Computed values

the relaxation of a second structure type (r²SCAN) run on half-Heusler CoSbTi finished: ΔE_g (DFT, original → ZrBeSi-type structure) = -1.2 eV, change in volume ΔV/V_0 upon adopting the ZrBeSi prototype structure = -5.9 %